Computed values

formula & space group & system & functional & remark & result & observed \\
\hline
ceria (CeO₂) & Fm3̄m & scandium atom occupying a cerium lattice site & hybrid DFT (HSE06) & the host may rearrange around Sc_Ce(+1) & metastable (0/1+) level relative to the valence band maximum 0.79 eV; metastable (0/1+) level's depth below the conduction band minimum 2.73 eV & - \\
Ir₂TiZrLa & I4̄m2 & - & DFT (r2SCAN) & - & plasma energy 3.32 eV; Fermi velocity v_F (rms) 3.38 ×10⁵ m/s; ρλ 15.9 ×10⁻¹⁶ Ω m²; minimum unscreened plasma frequency 2.81 eV; largest principal value of ω_p 3.54 eV; figure of merit ρλ along the optimal transport axis 14.2 ×10⁻¹⁶ Ω m² & - \\
cubic AlAs & - & - & hybrid DFT (HSE06) & - & theoretical min. direct gap 2.87 eV & smallest direct gap = 3.0 eV (298 K) \\
In₃Rh₂Ti₃ & P6̄2m & (101̄0) slab, a half-occupied layer of TiIn termination above In & DFT (r2SCAN) & - & change in distance of the outermost Ti atoms from the slab midplane on relaxation -0.47 Å; change in distance of the outermost In atoms from the slab midplane on relaxation 0.05 Å & - \\
Y3Rh2Sn3 & Cmcm & - & DFT (r2SCAN) & - & EFG V_zz (Rh) 7.57 ×10²¹ V/m²; Rh quadrupolar asymmetry parameter η_Q 0.15 & - \\
Cr₃La₂O₁₂ & Fddd & - & DFT (r2SCAN) & - & DOS effective mass m_d* of the conduction band 1.5 m₀; CB effective density of states at 300 K 4.8e+19 per cm³; spacing of the two lowest CBs 0.00 eV; hole effective mass 8.4 m₀; m_dh* 13 m₀; effective density of states in the valence band at 300 K 1.2e+21 per cm³ & - \\
Ta₃Cr₅N₄ & P4mm & - & DFT (r2SCAN) & - & Cr 3d contribution to N(E_F) in states per eV per Cr atom 0.37; Ta 5d contribution to N(E_F) in states per eV per Ta atom 0.36; N 2p contribution to N(E_F) in states per eV per N atom 0.045 & - \\
Rb2Fe2O(AsO4)2 & Pnma & - & r²SCAN+U & - & cell volume per atom 15 Å³ per atom & - \\
glassy Ge₅₀Sb₁₁Se₃₉ & - & - & r²SCAN+rVV10 & a learned potential made the glass; its conductivities tend to be high & Cahill-Pohl lower limit to the thermal conductivity at 300 K 0.39 W/(m K); high-temperature minimum thermal conductivity (Cahill model) 0.40 W/(m K); longitudinal elastic wave speed 3.02 km s⁻¹; v_T 1.71 km s⁻¹ & - \\
BaSiS₃ & C2/c & T/K = 300 & r²SCAN+rVV10 & - & lattice thermal conductivity (κ_l) along [100] 0.91 W/(m K); lattice contribution to the b-axis thermal conductivity 1.1 W/(m K); κ_L along c 1.4 W/(m K) & - \\
PtZr₅ & Cmmm & - & DFT (r2SCAN) & - & imaginary part of the dielectric constant due to interband transitions at 0.5 eV 104; imaginary part of the dielectric constant due to interband transitions at 0.75 eV 81; imaginary part of the dielectric constant due to interband transitions at 1 eV 56; imaginary part of the dielectric constant due to interband transitions at 1.25 eV 42; imaginary part of the dielectric constant due to interband transitions at 1.5 eV 30; imaginary part of the dielectric constant due to interband transitions at 2 eV 20 & - \\
InPtMgCa & Amm2 & - & DFT (r2SCAN) & - & shortest Mg–Pt distance 2.74 Å; shortest Pt–In distance 2.80 Å; shortest Ca–Pt distance 2.93 Å & - \\
SrPd2Ge2 & I4/mmm & double counting: following, bands: r2scan, kelvin: 600 & r²SCAN+DMFT at 600 K, paramagnetic & - & paramagnetic DMFT band gap 0.0 eV; mass renormalisation factor within DMFT 1.01; maximum persistent local magnetic moment along one axis in the paramagnetic state (DMFT) 0.01 μB; largest instantaneous local magnetic moment along one axis from DMFT 0.621 μB & SrPd2Ge2 (ThCr2Si2 type, I4/mmm): band gap = 0 eV (a metal, no gap) \\
Cs4V2Se7 & C2/m & - & r²SCAN+rVV10 & - & theoretical min. direct gap 0.94 eV & - \\
film of Os(0001) on N-terminated Ta₂N(112̄1) (ε-Fe2N structure) & - & - & r²SCAN+rVV10 & - & reversible work per unit area to separate the interface into two free surfaces 3.47 J/m2; work of adhesion (capped at twice the metal surface energy) 3.47 J/m2; equilibrium wetting angle θ_eq 92.7 °; interfacial distance 1.62 Å & - \\
V₆Fe₄Ca₃O₂₄ & P1̄ & - & r²SCAN+U & - & crystal density 3.46 g/cm^3; ΔE vs. competing phases 14 meV per atom & - \\
Hf₆N₅ & C2/m & (021) slab & the study of adsorption in HSE06 (starting from r²SCAN's structures) & - & energy of hydrogen adsorption with the Heyd–Scuseria–Ernzerhof (HSE06) functional -1.35 eV & - \\
Mn₂V₉ & C2/m & - & DFT (r2SCAN) & - & EFG V_zz (Mn) -0.90 ×10²¹ V/m²; Mn quadrupolar asymmetry parameter η_Q 0.40; modulus of the manganese nuclear quadrupole coupling e²Qq/h 7.20 MHz; frequency of the uppermost Mn NQR line 2.10 MHz & - \\
Pnnm CaCl₂(100) on top of I4/mmm BaO₂(110) & - & - & r²SCAN+rVV10 & - & work per unit area to separate the interface into two free surfaces 0.36 J/m2; minimum interfacial distance 2.15 Å; interfacial dipole shift 2.23 eV & - \\
Y₂OI₃ & C2/m & - & r²SCAN+rVV10 & - & EFG V_zz (O) 1.05 ×10²¹ V/m²; O quadrupolar asymmetry parameter η_Q 0.98; modulus of the oxygen nuclear quadrupole coupling e²Qq/h 0.652 MHz; frequency of the uppermost O NQR line 0.173 MHz & - \\
Cd4ZnO5 & I4 & - & DFT (r2SCAN) & - & bulk elastic modulus 145 GPa & - \\
zinc-blende GaAs & F-43m & - & r²SCAN0 & - & theoretical band gap E_g 2.3 eV & band gap = 1.4 eV (cubic, 298 K) \\
Zn₂La₂Si₃ & Cmcm & - & DFT (r2SCAN) & - & imaginary part of the dielectric constant due to interband transitions at 0.5 eV 80; imaginary part of the dielectric constant due to interband transitions at 0.75 eV 66; imaginary part of the dielectric constant due to interband transitions at 1 eV 47; imaginary part of the dielectric constant due to interband transitions at 1.25 eV 33; imaginary part of the dielectric constant due to interband transitions at 1.5 eV 24; imaginary part of the dielectric constant due to interband transitions at 2 eV 18 & - \\
monolayer MoS2 on Mg(10-10) & - & - & r²SCAN+rVV10 & - & unrelaxed work of separation W_sep 0.649 J/m2; interlayer distance 2.361 Å; work function Φ of the contact 3.769 eV & - \\